{"formula": "CeVO4Cl", "sg": "C2/m", "case": "at 600 K", "xc": "DFT-r2SCAN", "frequency at 50% cumulative lattice thermal conductivity [cm⁻¹]": 54, "frequency at 90% cumulative lattice thermal conductivity [cm⁻¹]": 434}